DFT results

| formula | space group | case | theory | remark | result |
|---|---|---|---|---|---|
| A-type lanthanum oxide | - | Ge_La-Ge_La pair | r²SCAN | the host may rearrange around Ge_La–Ge_La(+3) | transition level above valence band (+3/+2) 0.02 eV |
| monoclinic IGZO | #10 | W_In, long-range-ordered alloy | r²SCAN | - | transition level above valence band (+2/+1) 1.79 eV |
| ilmenite-type MgSnO3 | R-3 | Sn vacancy | HSE | - | transition level above valence band (-3/-4) 3.45 eV; transition level below conduction band (-3/-4) 1.07 eV |
| β-Ga2O3 | C2/m | Ni on Ga's site, site 4i at 0.34 0 0.19 | r2SCAN with HSE06 band edges | - | transition level above valence band (+1/0) 1.62 eV; transition level below conduction band (+1/0) 2.56 eV; transition level above valence band (0/-1) 2.27 eV; transition level below conduction band (0/-1) 1.91 eV |
| Sc2S3 | P-1 | Mg on Sc's site, site 2i at 0.33 0.75 0.75 | r2SCAN with HSE06 band edges | - | transition level above valence band (0/-1) 0.02 eV; transition level below conduction band (0/-1) 2.21 eV |
| rhombohedral bismuth tungsten oxide Bi₆WO₁₂ | #148 | N_O, 18f lattice site located at 0.04, 0.17, 0.88 | r2SCAN+rVV10 with HSE06 band edges | - | transition level above valence band (+3/+2) 0.88 eV; transition level below conduction band (+3/+2) 2.44 eV |
| wurtzite indium nitride | - | Nᵢ | r2SCAN with HSE06 band edges | further charges may be stable | transition level above valence band (+3/+2) 0.11 eV; transition level below conduction band (+3/+2) 0.56 eV; transition level above valence band (+2/+1) 0.55 eV; transition level below conduction band (+2/+1) 0.13 eV |
| MgO | Fm-3m | Al on Mg's site next to interstitial H | HSE | - | transition level above valence band (+2/0) 4.33 eV; transition level below conduction band (+2/0) 2.21 eV |
| InAlP2 | I-42d | P on In's site | r2SCAN with HSE06 band edges | - | transition level above valence band (+2/+1) 0.92 eV; transition level below conduction band (+2/+1) 1.44 eV; transition level above valence band (+1/0) 1.28 eV; transition level below conduction band (+1/0) 1.07 eV; transition level above valence band (0/-1) 2.00 eV; transition level below conduction band (0/-1) 0.35 eV |
| rhombohedral cesium hexafluorobismuthate | #148 | Zr_Bi | HSE | - | transition level above valence band (+1/0) 1.61 eV; transition level below conduction band (+1/0) 3.79 eV; transition level above valence band (0/-1) 2.71 eV; transition level below conduction band (0/-1) 2.68 eV |
| orthorhombic ZnSiAsP | #24 | Nb_Si | r2SCAN with HSE06 band edges | - | transition level above valence band (+1/0) 0.63 eV; transition level below conduction band (+1/0) 1.19 eV; transition level above valence band (0/-1) 1.38 eV; transition level below conduction band (0/-1) 0.44 eV |
| orthorhombic radium indium oxide Ra₂In₂O₅ | #46 | Hᵢ | DD-RSH-CAM | - | transition level above valence band (+1/0) 2.83 eV; transition level below conduction band (+1/0) 0.01 eV |
| orthorhombic GeAsSe | #52 | V_Ge, Wyck. 4c, x/a = 0.25, y/b = 0, z/c = 0.23 | r2SCAN+rVV10 with HSE06 band edges | further charges may be stable | transition level above valence band (+1/0) 0.63 eV; transition level below conduction band (+1/0) 1.64 eV; transition level above valence band (0/-1) 0.84 eV; transition level below conduction band (0/-1) 1.43 eV; transition level above valence band (-1/-2) 1.63 eV; transition level below conduction band (-1/-2) 0.64 eV |
| α-quartz silica | - | P_Si-Ga_Si pair | HSE | - | transition level above valence band (+1/0) 0.48 eV; transition level below conduction band (+1/0) 7.31 eV |
| Ruddlesden-Popper Ba₂ZrO₄ | #139 | K_Ba | HSE | further charges may be stable | transition level above valence band (+1/-1) 0.70 eV; transition level below conduction band (+1/-1) 3.90 eV |
| double perovskite Ba₂ZnMoO₆ | - | Co_Zn | DD-RSH-CAM | further charges may be stable | transition level above valence band (+3/+1) 1.13 eV; transition level below conduction band (+3/+1) 3.38 eV; transition level above valence band (+1/0) 2.24 eV; transition level below conduction band (+1/0) 2.27 eV; transition level above valence band (0/-1) 4.17 eV; transition level below conduction band (0/-1) 0.34 eV |
| triclinic barium phosphide BaP₈ | #2 | Si_P, Wyckoff site 2i, x = 0.1, y = 0.73, z = 0.96 | DD-RSH-CAM | - | transition level above valence band (+1/0) 0.46 eV; transition level below conduction band (+1/0) 1.00 eV; transition level above valence band (0/-1) 0.48 eV; transition level below conduction band (0/-1) 0.98 eV |
| normal spinel magnesium aluminate | - | N_O | r2SCAN with HSE06 band edges | - | transition level above valence band (+3/+2) 0.78 eV; transition level below conduction band (+3/+2) 6.40 eV; transition level above valence band (+2/+1) 1.11 eV; transition level below conduction band (+2/+1) 6.07 eV; transition level above valence band (+1/0) 1.64 eV; transition level below conduction band (+1/0) 5.54 eV |
| tetragonal hafnium zirconium oxide HfZr₃O₈ | #121 | Cl_O, Wyckoff site 8i, x = 0.25, y = 0.25, z = 0.85 | r2SCAN with HSE06 band edges | - | transition level above valence band (+1/-1) 4.96 eV; transition level below conduction band (+1/-1) 0.87 eV |
| Y2(CN2)3 | R-3c | S on N's site | r2SCAN with HSE06 band edges | - | transition level above valence band (+1/-1) 3.06 eV; transition level below conduction band (+1/-1) 2.16 eV; transition level above valence band (-1/-2) 4.76 eV; transition level below conduction band (-1/-2) 0.46 eV |
| monoclinic calcium bismuth gallium oxide Ca₂BiGaO₆ | #14 | V_Ga | r2SCAN with HSE06 band edges | further charges may be stable | transition level above valence band (+1/-3) 1.71 eV; transition level below conduction band (+1/-3) 1.03 eV |
| HZO | #7 | Y_Zr-Al_Zr pair, long-range-ordered alloy | r²SCAN | the host may rearrange around Al_Zr–Y_Zr(+1) | transition level above valence band (+1/0) -0.06 eV |
| Zr–Al–O glass (18.2 at.% Zr, 18.2 at.% Al and 63.6 at.% O) | - | C_O, site-averaged | HSE | this method failed its lab check; a learned potential made the glass | transition level above valence band (0/-2) 3.51 eV; transition level below conduction band (0/-2) 1.76 eV; transition level above valence band (+2/-1) 3.19 eV; transition level below conduction band (+2/-1) 2.08 eV; transition level above valence band (+1/-2) 3.38 eV; transition level below conduction band (+1/-2) 1.89 eV |
| monoclinic calcium hafnium zirconium oxide Ca₂HfZrO₆ | #14 | Hᵢ | r2SCAN with HSE06 band edges | further charges may be stable | transition level above valence band (+1/-1) 4.31 eV; transition level below conduction band (+1/-1) 1.55 eV |
| cubic Sc2O3 | Ia-3 | Mg on Sc's site next to N on O's site | r²SCAN | Mg_Sc–N_O(+4) can rearrange into a lower defect; the host may rearrange around Mg_Sc–N_O(+4) | transition level above valence band (+4/+3) -0.15 eV |
| orthorhombic barium orthosilicate | - | V_O, Wyck. 4c, x/a = 0.49, y/b = 0.25, z/c = 0.58 | DD-RSH-CAM | further charges may be stable; From another starting structure this defect rearranged the whole cell, so a lower form exists, its energies are upper limits, and its levels may be wrong | transition level above valence band (0/-2) 7.28 eV; transition level below conduction band (0/-2) 0.93 eV |
| tetragonal calcium zirconium vanadium oxide CaZrV₂O₈ | #119 | Li_Ca | r2SCAN with HSE06 band edges | - | transition level above valence band (0/-1) 0.80 eV; transition level below conduction band (0/-1) 3.18 eV |
| orthorhombic IrPTe | #61 | Hᵢ | HSE | - | transition level above valence band (+1/-1) 1.07 eV; transition level below conduction band (+1/-1) 0.46 eV |
| rhombohedral CdAlAsSe | #160 | V_Cd | HSE | further charges may be stable | transition level above valence band (-1/-2) 1.07 eV; transition level below conduction band (-1/-2) 0.94 eV |
| cubic cadmium zinc sulfide Cd₃ZnS₄ | #215 | V_Zn | HSE | further charges may be stable | transition level above valence band (+4/+2) 0.19 eV; transition level below conduction band (+4/+2) 2.15 eV; transition level above valence band (+2/0) 0.86 eV; transition level below conduction band (+2/0) 1.47 eV; transition level above valence band (0/-2) 1.03 eV; transition level below conduction band (0/-2) 1.30 eV |
| monoclinic copper niobium oxide CuNbO₃ | #14 | V_O, 4e site (0.25, 0.62, 0.01) | r2SCAN with HSE06 band edges | further charges may be stable | transition level above valence band (+2/0) 1.33 eV |
| Cu2CdGeTeSe3 | Cm | F on Se's site, site 2a at 0.89 0 0.75 | r2SCAN+rVV10 with HSE06 band edges | - | transition level above valence band (+1/-1) 0.44 eV; transition level below conduction band (+1/-1) 0.35 eV |